DFT results

formula	space group	case	method	remark	result
ordered Cd0.8Zn0.2Te	R3m, rhombohedral	Te_i defect, at the allowed chemical potentials that minimize its formation energy	r2SCAN+rVV10 with HSE06 band edges	-	formation energy at the VBM for charge state +2 1.26 eV; formation energy at the VBM for charge state +1 1.02 eV; formation energy at the VBM for charge state 0 1.49 eV; formation energy at the VBM for charge state -2 4.65 eV
zinc-blende Ge0.5Si0.5	-	W_i defect, at the allowed chemical potentials that minimize its formation energy	r2SCAN with HSE06 band edges	-	formation energy at the VBM for charge state +3 5.21 eV; formation energy at the VBM for charge state +2 4.72 eV; formation energy at the VBM for charge state +1 4.48 eV; formation energy at the VBM for charge state 0 4.84 eV; formation energy at the VBM for charge state -1 6.28 eV
Ba-Mg-Bi compound Ba2MgBi2	Cmc2_1, orthorhombic	Ba_Mg defect, at the allowed chemical potentials that minimize its formation energy	r2SCAN+rVV10 with HSE06 band edges	-	formation energy at the VBM for charge state 0 1.09 eV
SrCu2GeS4	P3221	Cu on Sr's site, in the growth that favours it most	r2SCAN with HSE06 band edges	further charges may be stable	formation energy at the VBM for charge state 0 2.46 eV; formation energy at the VBM for charge state -1 2.49 eV; formation energy at the VBM for charge state -3 6.47 eV